Computed values

WC gives ordered Si₀.₅Sn₀.₅ (space group Pmma) a volume of the conventional unit cell (4 atoms) of 108.5 Å³ and a volume per atom of 27.13 Å³.
r2SCAN gives Al₂BeGe₂O₈ (space group I4₁/acd) a volume of the conventional unit cell of 965.1 Å³ and a number of atoms in the cell of 104.
PBEsol gives Ga₆N₂P₃As (space group P3m1) a volume of the conventional unit cell of 209.6 Å³ and a number of formula units Z of 1.
PBE gives AlIn₃O₆ (space group Cm) a volume of the conventional unit cell of 254.8 Å³ and a number of formula units Z of 2.
r2SCAN predicts that Nb4Ru (space group R-3m) has a volume of the conventional unit cell (hexagonal axes) of 254.2 Å³ and a number of formula units Z of 3.
PBEsol predicts that Pt₂ZrCa (space group P4/mmm) has a volume of the conventional unit cell of 79.35 Å³ and a number of atoms in the cell of 4.
PBE predicts that LuV2Co2B (space group Cmm2) has a volume of the conventional unit cell (24 atoms) of 315.8 Å³ and a volume per atom of 13.16 Å³.
r²SCAN+rVV10 predicts that PuMgBr₄ (space group P2/m) has a volume of the conventional unit cell (6 atoms) of 178.3 Å³.
SCAN gives In₂Ba₃O₆ (space group I4/mmm) a volume of the conventional unit cell (22 atoms) of 380.9 Å³ and a volume per atom of 17.31 Å³.
r2SCAN predicts that La4O3N (space group Pm-3m) has a volume of the conventional unit cell (Z = 1) of 139.3 Å³.
r2SCAN predicts that In₃Na₂Cl₅ (space group C2/m) has a volume of the conventional unit cell (Z = 2) of 553.6 Å³.
PBEsol gives Ni₃CoTi₄ (space group Amm2) a volume of the conventional unit cell of 208.6 Å³, a number of atoms in the cell of 16 and a volume per atom of 13.04 Å³.
SevenNet-0 (machine-learned potential) gives AlGa₂Li₃S₅O (space group Cm) a volume of the conventional unit cell (Z = 2) of 380.9 Å³.
PBEsol gives Sr2HfTiO6 (space group P4/mbm) a volume of the conventional unit cell of 251.8 Å³ and a number of formula units Z of 2.
PET-OMAD-S (machine-learned potential) gives Cs3RbK2As2 (space group P3m1) a volume of the conventional unit cell (8 atoms) of 332.8 Å³ and a volume per atom of 41.60 Å³.
r2SCAN predicts that CsSiSe₃ (space group P1̄) has a volume of the conventional unit cell of 337.3 Å³ and a number of formula units Z of 2.